- Ba1 Nb1 O6 Ru1 Sr1 (F4̄3m): r²SCAN volume of the conventional unit cell 518.4 Å³, number of atoms in the cell 40, volume per atom 12.96 Å³
- Co1 Rh4 Sc5 (P4/mmm): r²SCAN volume of the conventional unit cell (10 atoms) 163.4 Å³
- C3 N3 Ti4 V2 (P3m1): GGA-PBEsol volume of the conventional unit cell 114.4 Å³, number of atoms in the cell 12
- Bi2 La1 O7 Ta1 (Imma): r²SCAN volume of the conventional unit cell (Z = 4) 658.7 Å³
- Al1 Bi2 Tl1 (I4̄2d): r²SCAN+SOC volume of the conventional unit cell 588.2 Å³, number of atoms in the cell 16
- Nb1 O8 W2 (Cmmm): PW91 volume of the conventional unit cell (22 atoms) 261.4 Å³, volume per atom 11.88 Å³
- I6 La1 Y1 (R3): SevenNet-l3i5+D3(BJ) (machine-learned potential) volume of the conventional unit cell (hexagonal axes, 24 atoms) 1022 Å³
- AgInGeS4 (I-4): r²SCAN volume of the conventional unit cell 329.0 Å³, number of atoms in the cell 14
- Ga1 Nb1 Zn1 (P4/nmm): PET-OMat-S (machine-learned potential) volume of the conventional unit cell (Z = 2) 96.16 Å³
- Fe1 Mo1 V2 (Fm3̄m): HSE06 volume of the conventional unit cell 203.5 Å³, number of formula units Z 4
- Zn4S3Se (Amm2): Stillinger-Weber (force field) volume of the conventional unit cell 332.2 Å³, number of atoms in the cell 16, volume per atom 20.76 Å³
- vacancy-ordered double perovskite Cs₂SnI₆: GGA-PBE volume of the conventional unit cell (36 atoms) 1747 Å³
- Hg1 Se2 Zr1 (R3̄m): r²SCAN volume of the conventional unit cell (hexagonal axes) 341.4 Å³, number of atoms in the cell 12
- As1 Co1 Sb1 (Pmn2₁): r²SCAN volume of the conventional unit cell 106.2 Å³, number of atoms in the cell 6, volume per atom 17.70 Å³
- alpha-WO₃ (P4/nmm): r²SCAN volume of the conventional unit cell 111.5 Å³, number of formula units Z 2, volume per atom 13.94 Å³
- Bi8 Ca1 Lu7 O32 (P1): B3LYP volume of the conventional unit cell 630.7 Å³, number of atoms in the cell 48
- half-Heusler YPtSb: PET-OMat-S (machine-learned potential) volume of the conventional unit cell 289.5 Å³, number of formula units Z 4
- P3 S1 Y4 (Pm3̄m): SevenNet-0 (machine-learned potential) volume of the conventional unit cell (Z = 1) 179.8 Å³, volume per atom 22.47 Å³
- MgAl4O7 (C2/c): r²SCAN volume of the conventional unit cell 540.5 Å³, number of formula units Z 4
- Ag2 Al1 Sc2 (Cmmm): r²SCAN volume of the conventional unit cell (Z = 2) 193.5 Å³
- MgSnF6 (Fm-3m): PET-MAD-S 1.6 (machine-learned potential) volume of the conventional unit cell 489.5 Å³, number of atoms in the cell 32
- alumotantite (AlTaO₄): r²SCAN volume of the conventional unit cell 240.2 Å³, number of formula units Z 4
- S4 Ti1 W1 (P2₁/m): r²SCAN+rVV10 volume of the conventional unit cell 225.0 Å³, number of formula units Z 2
- In1 Sc1 Se3 Zn1 (Cmcm): MACE-MPA-0 (machine-learned potential) volume of the conventional unit cell (Z = 4) 610.4 Å³
- Nb4 S15 Ta2 (Cm): SevenNet-l3i5 (machine-learned potential) volume of the conventional unit cell (Z = 2) 977.8 Å³
- α-Pt₂Si: HSE06 volume of the conventional unit cell (6 atoms) 91.93 Å³, volume per atom 15.32 Å³
- S5 Se1 Sn2 W1 (P3m1): rev-vdW-DF2 volume of the conventional unit cell 195.3 Å³, number of formula units Z 1, volume per atom 21.70 Å³
- Cd4 Se3 Te1 (Cm): LAK volume of the conventional unit cell 514.6 Å³, number of formula units Z 2, volume per atom 32.16 Å³
- MnPd2Cu5 (Pbam): r²SCAN volume of the conventional unit cell 204.6 Å³, number of atoms in the cell 16, volume per atom 12.79 Å³
- Co2 Ni3 Pt3 (Pmmm): GGA-PBEsol volume of the conventional unit cell 98.38 Å³, number of atoms in the cell 8, volume per atom 12.30 Å³
- Bi1 Hf3 Sb1 W3 (R3): GGA-PBE volume of the conventional unit cell (hexagonal axes, Z = 3) 464.6 Å³
- Hg1 Sn1 Te4 Zn2 (I4̄): PET-OMAD-S (machine-learned potential) volume of the conventional unit cell 533.0 Å³, number of formula units Z 2